Be2PdO4 (Cmmm); SCAN+rVV10; volume of the unit cell (14 atoms): 117.5 Å³
RuRh (P2/m, No. 10); GGA-PBE; volume of the unit cell (8 atoms): 111.3 Å³
NiCu2GeP4 (I4/mmm); r²SCAN+rVV10; volume of the unit cell: 225.9 Å³; number of formula units Z: 2
NbNi₃Se₅ (Cm, No. 8); r²SCAN+rVV10; volume of the unit cell (Z = 4): 658.1 Å³; volume per atom: 18.28 Å³
CrSeSO8 (Cm); r²SCAN+D3(BJ); volume of the unit cell: 286.1 Å³; number of atoms in the cell: 22; volume per atom: 13.00 Å³
PtNiCuAl₃ (P3m1, No. 156); EAM (force field); volume of the unit cell (6 atoms): 82.05 Å³
TiPt4Al (F-43m); r²SCAN; volume of the unit cell: 396.0 Å³; number of atoms in the cell: 24; volume per atom: 16.50 Å³
CuBr-IV (P4/nmm, No. 129); optB88-vdW; volume of the unit cell (Z = 2): 88.90 Å³
Ba2CaIrO6 (Fm-3m); GGA-PBE; volume of the unit cell (40 atoms): 598.8 Å³; volume per atom: 14.97 Å³
SmPd₂Sb₂ (P4/nmm, No. 129); r²SCAN; volume of the unit cell (10 atoms): 223.3 Å³
PdCuNiSn (F-43m); PET-OMat-S (machine-learned potential); volume of the unit cell: 236.1 Å³; number of formula units Z: 4; volume per atom: 14.76 Å³
FeSi-type RuSi (P213); r²SCAN; volume of the unit cell (Z = 4): 104.1 Å³; volume per atom: 13.01 Å³
CoBr₂ (P3̄m1, No. 164); HSEsol; volume of the unit cell: 76.47 Å³; number of atoms in the cell: 3
CdZn3O4 (P-43m); r²SCAN+rVV10; volume of the unit cell: 101.4 Å³; number of formula units Z: 1; volume per atom: 12.67 Å³
ScZrN₂ (R3̄m, No. 166); r²SCAN; volume of the unit cell (hexagonal axes, 12 atoms): 140.5 Å³; volume per atom: 11.71 Å³
LaSnO (P4/nmm); rev-vdW-DF2; volume of the unit cell (Z = 2): 138.9 Å³
Sn₂LaTaO₆ (Pmm2, No. 25); GGA-PBEsol; volume of the unit cell (Z = 1): 166.0 Å³
RbMgAgTe₂ (I4̄m2, No. 119); r²SCAN+D4; volume of the unit cell: 316.5 Å³; number of atoms in the cell: 10
Ba₂SrTi₃O₉ (Cm, No. 8); MACE-MPA-0+D3(BJ) (machine-learned potential); volume of the unit cell: 382.5 Å³; number of atoms in the cell: 30
TbPd₅Al₂ (I4/mmm, No. 139); r²SCAN; volume of the unit cell (16 atoms): 251.2 Å³
In2Al3N5 (R3m); GGA-PBEsol; volume of the unit cell (hexagonal axes): 372.3 Å³; number of formula units Z: 3; volume per atom: 12.41 Å³
VTaC₂ (P4/mmm, No. 123); GGA-PBE; volume of the unit cell: 41.13 Å³; number of atoms in the cell: 4
Cd₂SbBr (P3m1, No. 156); LDA; volume of the unit cell (Z = 3): 331.4 Å³
Hf₂CN (Pmmm, No. 47); SevenNet-l3i5 (machine-learned potential); volume of the unit cell: 48.36 Å³; number of atoms in the cell: 4
MgZn₂SiO₅ (P4/nmm, No. 129); GGA-PBE; volume of the unit cell: 196.4 Å³; number of atoms in the cell: 18
BC8 Ge; PET-OMAD-S (machine-learned potential); volume of the unit cell (16 atoms): 333.7 Å³
Zr₂PtSb₄ (I4/mmm, No. 139); r²SCAN+rVV10; volume of the unit cell: 301.7 Å³; number of formula units Z: 2
W₂SiGe₃ (Cm, No. 8); PET-OMat-S (machine-learned potential); volume of the unit cell: 226.7 Å³; number of atoms in the cell: 12
NbAlF5 (Immm); r²SCAN (remark: doubtful: a missing or small moment may come from starting with too little spin, or none); volume of the unit cell (14 atoms): 181.7 Å³
Cs2InCl5 (I4mm); HSE; volume of the unit cell: 608.0 Å³; number of atoms in the cell: 16
AuPb₄ (Ccce, No. 68); MACE-MPA-0 (machine-learned potential); volume of the unit cell (Z = 4): 603.8 Å³; volume per atom: 30.19 Å³
V₃W₂B₄C₃ (P6̄m2, No. 187); r²SCAN; volume of the unit cell (12 atoms): 106.7 Å³